Al$_{2}$SiTe (I-42d), N$_\text{Si}$ center, in the growth environment that most promotes this defect
functional: r2SCAN+rVV10 with HSE06 band edges
remark: further charges may be stable
ΔE$_{f}$(q = +1) with the Fermi energy at the VBM: 1.56 eV
ΔE$_{f}$(q = 0) with the Fermi energy at the VBM: 2.86 eV
ΔE$_{f}$(q = -1) with the Fermi energy at the VBM: 4.13 eV